vanadium telluride V3Te (space group I-42m) by PET-OMAD-S (machine-learned potential) -> unit-cell volume 489.7 Å³, number of atoms in the cell 32